[r2SCAN+rVV10] cubic Si (111)/trigonal La2O3 (0001) interface: shortest distance across = 1.71 Å
[r2SCAN+rVV10] orthorhombic Pd2B (101)/orthorhombic TiP2S6 (100) interface: shortest distance across = 1.79 Å, interface dipole = -0.27 eV
[r2SCAN+rVV10] cubic Fe (111)/cubic Si (111) interface: shortest distance across = 2.25 Å
[r2SCAN+rVV10] tetragonal ZnSiAs2 (100)/tetragonal AlInP2 (001) [zincblende (100)] interface, fit 4: shortest distance across = 2.34 Å, interface dipole = -0.37 eV